Simulation summary

r2SCAN+rVV10 run on ordered K0.5Na0.5MgCl3 (No. 15) finished: hull distance = 94 meV/atom, cohesive energy Ec = 3.51 eV atom⁻¹, density = 1.93 g/cm³
HSE06+BSE run on rock-salt strontia (No. 225), uniaxial [110] strain of +1% finished: binding energy of the lowest zero-momentum exciton = 0.432 eV, EX (lowest bright state) = 4.424 eV, refractive index n at 589 nm with electron-hole interaction = 2.070; vs observed: unstrained SrO (Fm-3m): refractive index = 1.871 (at 589 nm)
DFT-r2SCAN run on Ni1 Pd1 Si2 (No. 11) finished: elastic shear modulus = 74 GPa, Young's modulus of elasticity = 193 GPa
r2SCAN shifted to the HSE06 gap run on Y2GeO4(CO3) (P-1) finished: refractive index (589 nm, 10° from c) = 1.77, refractive index at 589 nm in a direction 19° from the b axis = 1.84, index of refraction at 589 nm approximately perpendicular to the bc-plane = 1.86
r2SCAN+rVV10 run on C40H24N2Ni2O10 (P-1) finished: electron effective mass m* (in-plane) = 19 m₀, conduction-band density-of-states effective mass = 13 m₀, conduction-band effective DOS at 300 K = 1.2e+21 cm⁻³, CB1–CB2 separation within the CBM spin channel = 0.02 eV, density of states effective mass of holes = 18 m₀, effective DOS Nv (T = 300 K) = 2e+21 cm⁻³
DFT-r2SCAN run on Ti3V3Pd2 (R32) finished: total magnetic moment per atom = 0.00 μB per atom
DFT-r2SCAN run on Ca3 In1 Na3 P4 (No. 186) finished: Ca quadrupolar coupling constant CQ (absolute value) = 0.753 MHz, position of the highest-frequency peak in the calcium NQR spectrum = 0.155 MHz, Vzz at the In nucleus = 3.84 ×10²¹ V/m², asymmetry parameter of the electric field gradient at In = 0.00, In quadrupolar coupling constant CQ (absolute value) = 71.7 MHz, position of the highest-frequency peak in the indium NQR spectrum = 11.9 MHz
DFT-PBEsol run on Cl4 Na1 O1 Ta1, neutral Na-site vacancy (VNa) in a sheet, 28-atom host supercell (remark: doubtful: the moment doesn't fit the electron count, so bands are partly filled on this k-mesh) finished: calculated maximum gap around the Fermi energy = 2.830 eV, calculated E_gap (HOMO-LUMO) = 0.000 eV
r2SCAN+U run on Ba1 C1 F2 Mn1 O3 (No. 176) finished: total magnetic moment per atom = 0.00 μB per atom
DFT-r2SCAN run on Ga2 Mn1 Ni1 (No. 12) finished: maximum local magnetic moment = 3.29 Bohr magnetons, magnetisation μ0M = 0.00 T, modulus of the electron spin polarization P(EF) = 0.00 %
r2SCAN+rVV10 run on Ni2 Pt1 S6 (No. 12), 600 K finished: cubic-to-harmonic force ratio in percent at classical thermal displacements = 22, percentage contribution of four-phonon processes to the scattering of heat-carrying phonons = 10, 100 × κC/(κP + κC) = 0.00
DFT-r2SCAN run on C3 P1 Zr4 (No. 194) (remark: metallic, and in good metals electrons carry most of the heat) finished: B/G = 1.39, vl = 7.99 km/s, transverse sound velocity = 4.84 km/s, mean sound velocity vm = 5.34 km/s, ΘD = 654 K, minimum lattice thermal conductivity = 1.7 W/m·K
PET-OMat-S (machine-learned potential) run on Al4 As4 Cd1 Te1 (No. 160) finished: mean atomic volume = 25.6 Å³ per atom
DFT-r2SCAN run on Pt3 Si4 Zr2 (No. 64) finished: abs. cross section per particle volume (small sphere in water, 400–700 nm) = 12 μm²/μm³, abs. cross section per particle volume (small sphere in water, 700–1350 nm) = 4.0 μm²/μm³
r2SCAN+rVV10 run on Ni5GeTe2 (I4/mmm) finished: color coordinate L* = 82, a* = -1, CIELAB b* (+ yellow, − blue) = 10, CIELAB chroma C* = 10
r2SCAN+rVV10 run on As1 La4 P2 Te1 (No. 10) finished: incompressibility = 73 GPa
DFT-HSE06 run on ordered PbS0.5Te0.5 (No. 166), ordered, space group R3m, 50% unlike pairs finished: mean atomic volume = 30.3 Å³ per atom
HSE06 + spin-orbit coupling run on Ag1 Cu1 O2 (No. 12) finished: S (undoped, 600 K) = -84 uV/K, S (undoped, 900 K) = -85 uV/K
DFT-r2SCAN run on F6 Pd1 Sb1 (No. 225), 121Sb Mössbauer effect finished: δ(Sb) relative to InSb = 4.08 mm/s, Sb quadrupole coupling constant = 0.00 mm/s
r2SCAN+rVV10 run on Cs1 F6 Sn2 Tl1 (No. 38) finished: conduction-band density-of-states effective mass = 0.91 m₀, conduction-band effective DOS at 300 K = 2.2e+19 cm⁻³, energy distance from the lowest conduction band to the next = 0.68 eV, effective mass of holes = 1.4 m₀, density of states effective mass of holes = 2.0 m₀, effective DOS Nv (T = 300 K) = 7e+19 cm⁻³
DFT (LDA) run on Ca2 Mg1 Te3 (No. 164) finished: conduction-band effective mass = 0.36 m₀
DFT-r2SCAN run on Ba6PtAgAu2 (R3) finished: Vzz at the Ag nucleus = -0.44 ×10²¹ V/m², asymmetry parameter of the electric field gradient at Ag = 0.00
DFT-r2SCAN run on La4Au9Al13 (P-6m2) finished: ⟨q_Bader⟩(La) = 1.56 e, ⟨q_Bader⟩(Au) = -2.95 e, ⟨q_Bader⟩(Al) = 1.56 e
DFT-r2SCAN run on KCo2As2 (I4/mmm) finished: formation enthalpy = -0.37 eV atom⁻¹